Simulation summary

With MACE-MPA-0 (machine-learned potential), we obtain for Mg3 P4 Sb2 [P-43m] a conventional cell volume of 229.8 Å³ and a number of formula units Z of 1. Calculations on Si2 V1 Zr2 [P4/mbm] with r2SCAN+SOC yield a conventional cell volume of 169.3 Å³, a number of formula units Z of 2 and a volume per atom of 16.93 Å³. With HISS, we obtain for Sr2FeO3 [Immm] (remark: doubtful) a conventional cell volume (12 atoms) of 178.4 Å³. With HSE06+D3, we obtain for Hf1 Se2 [R-3m] a conventional cell volume (hexagonal axes) of 235.5 Å³ and a number of formula units Z of 3. Calculations on Ir [I4/mmm] with vdW-DF3-opt1 yield a conventional cell volume of 29.35 Å³, a number of atoms in the cell of 2 and a volume per atom of 14.67 Å³. With DFT-r2SCAN, we obtain for Na2LaNpO6 [P21/c] a conventional cell volume (20 atoms) of 291.2 Å³ and a volume per atom of 14.56 Å³. With DFT-r2SCAN, we obtain for Pd8 Sn3 [C2/m] a conventional cell volume (Z = 2) of 357.5 Å³ and a volume per atom of 16.25 Å³. With DFT-r2SCAN, we obtain for Pd1 Sc3 [Cmcm] a conventional cell volume of 350.6 Å³ and a number of formula units Z of 4. With r2SCAN+rVV10, we obtain for Bi2 Cs1 In1 K2 [Ibam] a conventional cell volume (24 atoms) of 1071 Å³. With PET-MAD-S 1.6 (machine-learned potential), we obtain for O8 Sc2 Ta1 V1 [I-4] a conventional cell volume of 257.1 Å³ and a number of formula units Z of 2. With DFT-r2SCAN, we obtain for N4 Ti3 V1 [Cmmm] a conventional cell volume (Z = 2) of 150.2 Å³. Calculations on Mg1 Se6 Sr5 [C2/m] with PET-MAD-S 1.6 (machine-learned potential) yield a conventional cell volume (Z = 2) of 697.6 Å³ and a volume per atom of 29.07 Å³. Calculations on Rb3AsS4 [I-43m] with DFT-HSE06 yield a conventional cell volume of 522.1 Å³ and a number of atoms in the cell of 16. Calculations on Mo1 N1 Ti1 [F222] with DFT-r2SCAN yield a conventional cell volume (24 atoms) of 285.2 Å³ and a volume per atom of 11.88 Å³. Calculations on Ge2 Ta1 V2 Zr1 [P4mm] with DFT-r2SCAN yield a conventional cell volume of 95.65 Å³, a number of atoms in the cell of 6 and a volume per atom of 15.94 Å³. Calculations on SnSi3 [R3] with PET-OMat-S (machine-learned potential) yield a conventional cell volume (hexagonal axes) of 853.7 Å³, a number of formula units Z of 9 and a volume per atom of 23.71 Å³.